First-principles data

At the MVS level, Tm3PbSi (space group Pm-3m) (remark: another spin order may be lower) shows a magnetic moment per formula unit of 5.24 μB.

According to r2SCAN, Rb2HfGe3O9 (space group P63/m) has a total magnetic moment of 0.00 μB/formula unit.

According to HSE06, Ca5Al6V4O24 (space group C2) has a total magnetic moment per formula unit of 0.00 μB.

At the r²SCANh level, Ca4ZnO5 (space group I4) shows a total spin moment of 0.00 μB per formula unit.

According to r2SCAN, Fe2NiPd (space group P4/mmm) has a magnetic moment of 7.02 μB/formula unit.

According to r²SCAN+D4, Si4ON4H2 (space group Cmc21) has a magnetic moment per formula unit of 0.00 μB.

At the PBEsol level, Co4HfGa3 (space group Im-3m) (remark: another spin order may be lower) shows a total spin moment per formula unit of 0.81 μB.

At the r2SCAN level, MnPd3Pt4 (space group I4/mmm) shows a magnetic moment per formula unit of 5.93 μB.

According to r2SCAN, PdCuZn2 (space group Fm-3m) has a total spin moment of 0.00 μB/formula unit.

According to PBE, Co2AuZn (space group C2/m) (remark: another spin order may be lower) has a magnetic moment of 3.10 μB/formula unit.

According to r2SCAN, MnFeRu4Sn2 (space group P4/mmm) has a magnetic moment of 0.00 μB per formula unit.

At the r²SCAN+rVV10 level, Y3SiTe6 (space group P2/m) shows a magnetic moment of 0.00 μB per formula unit.